Computed values

Q: What does HSE06 give for glaserite-type Cs3NaMo2O8(0001) (a half layer of Cs termination above O, from the bulk band edges)?
A: The surface electron affinity (EA) is 1.36 eV.

Task: estimate the HSE06 result for the (100) surface of half-Heusler YPdBi in F-43m (ending in Pd over YBi, from the bulk band edges).
Answer: surface electron affinity (EA) 3.30 eV

Task: estimate the HSE06 result for C7H3AgN2O6(010) in No. 14 (O termination above ON, from the bulk band edges).
Answer: surface electron affinity (EA) 4.76 eV

Q: What does r2SCAN give for the (100) surface of CaCuCrS3 in P21/m (ending in Cu over S, from the bulk band edges)?
A: The surface electron affinity (EA) is 4.18 eV.

Task: estimate the HSE06 result for a (011)-oriented surface of barium yttrium copper telluride BaYCuTe3 in No. 63 (Cu termination above Te, from the bulk band edges).
Answer: surface electron affinity (EA) 4.17 eV

Task: estimate the r2SCAN result for the (110) surface of BaSrTi2O6 in I4mm (ending in Ti2O4 over BaSrO2, from the bulk band edges).
Answer: surface electron affinity (EA) 4.36 eV

Task: estimate the HSE06 result for a (100)-oriented surface of calcium lanthanum selenide CaLa2Se4 in No. 122 (a half layer of Se termination above 2 Ca, from the bulk band edges).
Answer: surface electron affinity (EA) 2.59 eV

Q: What does r2SCAN give for the (010) surface of Y2Ti2O7 in C2/m (ending in Y over 2 O, from the bulk band edges)?
A: The surface electron affinity (EA) is 1.49 eV.

Task: estimate the HSE06 result for (NH4)3Ga2(PO4)3(20-1) in No. 15 (O termination above O, O and 3 H, from the bulk band edges).
Answer: surface electron affinity (EA) 2.33 eV

Task: estimate the HSE06 result for the (011) surface of Ba2Cd(HPO4)2(H2PO4)2 in P21/c (ending in H (out of BaHO2) over BaO2 (out of BaHO2) and HO, from the bulk band edges).
Answer: surface electron affinity (EA) 0.70 eV

Q: What does r2SCAN+rVV10 give for the (1-10) surface of AgP15 in P-1 (ending in AgP3 over 2 P, from the bulk band edges)?
A: The surface electron affinity (EA) is 3.99 eV.

Task: estimate the HSE06 result for the (311) surface of TiV2O4 in Fd-3m (ending in V over 4 O, from the bulk band edges).
Answer: surface electron affinity (EA) 1.89 eV

Q: What does r2SCAN give for Ag2SnSTe2(100) in No. 36 (13.2 Å thin film)?
A: The surface electron affinity (EA) is 4.54 eV.

Q: What does r2SCAN give for huntite-type holmium aluminium borate(01-12) (O termination above HoBO (out of HoAlB2O2) and O, from the bulk band edges) (remark: 4f levels left out)?
A: The surface electron affinity (EA) is 1.27 eV.

Task: estimate the r2SCAN+rVV10 result for a (110)-oriented surface of indium gallium antimonide In3GaSb4 in No. 215 (Sb termination above 2 In, from the bulk band edges).
Answer: surface electron affinity (EA) 4.54 eV

Task: estimate the LDA result for a (100)-oriented surface of potassium lithium arsenide KLi2As in No. 59 (8.9 Å thin film).
Answer: surface electron affinity (EA) 2.83 eV

Q: What does SG4 give for B5P2AsSb2(100) in No. 5 (11.5 Å thin film)?
A: The surface electron affinity (EA) is 4.46 eV.

Task: estimate the HSE06 result for a (001)-oriented surface of sodium molybdenum chloride NaMo6Cl13 in No. 2 (Cl termination above Cl and Cl, from the bulk band edges).
Answer: surface electron affinity (EA) 3.55 eV

Task: estimate the PBEsol result for the (101) surface of PdS in P42/mmc (12.1 Å film).
Answer: surface electron affinity (EA) 5.37 eV

Q: What does HSE06 give for the (101) surface of Li2SnF6 in P42/mnm (ending in F over Li, from the bulk band edges)?
A: The surface electron affinity (EA) is 3.10 eV.

Task: estimate the r2SCAN result for barium cadmium tantalate(10-10) in No. 164 (a half layer of BaCdO termination above 2 O, from the bulk band edges).
Answer: surface electron affinity (EA) 1.03 eV

Q: What does r2SCAN give for a (100)-oriented surface of Bi2(SeO3)2(SeO4) in No. 15 (O termination above O and Bi, from the bulk band edges)?
A: The surface electron affinity (EA) is 3.29 eV.

Task: estimate the r2SCAN result for Ba2La(CO3)3F(013) in No. 11 (F termination above 4 O, from the bulk band edges).
Answer: surface electron affinity (EA) 1.48 eV

Q: What does HISS give for Cu2GeS2Se(010) in No. 44 (16.8 Å thin film)?
A: The surface electron affinity (EA) is 4.40 eV.

Q: What does r2SCAN+rVV10 give for the neutral At vacancy (next to 1 Mg and 2 Sn) in a sheet of MgSnAt4 (36-atom simulation cell)?
A: The electron affinity (EA) is 3.99 eV.

Q: What does rev-vdW-DF2 give for a 2D sheet of bismuth selenide bromide in No. 186 (2-layer stack) (remark: doubtful)?
A: The surface electron affinity (EA) is 5.42 eV.

Q: What does r2SCAN+rVV10 give for chalcopyrite copper gallium ditelluride(101) (Cu termination above Te, from the bulk band edges)?
A: The surface electron affinity (EA) is 3.96 eV.

Q: What does r2SCAN give for chalcopyrite silver gallium disulfide(110) in No. 122 (12.0 Å thin film)?
A: The surface electron affinity (EA) is 4.14 eV.

Task: estimate the r2SCAN+U result for a (11-1)-oriented surface of tantalum tungsten oxide TaWO5 in No. 15 (a half layer of W termination above O, from the bulk band edges).
Answer: surface electron affinity (EA) 4.62 eV

Q: What does r2SCAN give for double perovskite barium zinc tungstate(111) (a half layer of Zn termination above BaO3, from the bulk band edges)?
A: The surface electron affinity (EA) is 1.36 eV.

Task: estimate the HSE06 result for a (11-1)-oriented surface of potassium iron oxide K3FeO3 in No. 12 (K termination above K2O, from the bulk band edges).
Answer: surface electron affinity (EA) -0.26 eV

Task: estimate the HSE06 result for silver aluminium oxide(110) in No. 122 (7.0 Å thin film).
Answer: surface electron affinity (EA) 3.87 eV